| compound | space group | system | functional | result |
|---|---|---|---|---|
| Ba3O9Sb2Sr | P-3m1 | - | r2SCAN meta-GGA | energy above the convex hull 24 meV/atom; E_coh 5.09 eV/atom; theoretical density 6.41 g/cm3; formation energy with SOC -2.511 eV/atom |
| In3Rh4Zr2 | C2/m | - | r2SCAN meta-GGA | g(EF) 0.30 per eV per atom |
| AsCa4Cl5 | C2/m | - | r2SCAN+rVV10 | hole effective mass along the b axis 0.32 mₑ; hole mass 4° off the c-axis 5.2 mₑ; hole eff. mass (4° from bc-plane normal) 21 mₑ |
| B4UW | Cmmm | +3% equibiaxial strain in (001) | BLYP | computed energy gap 0.0 eV |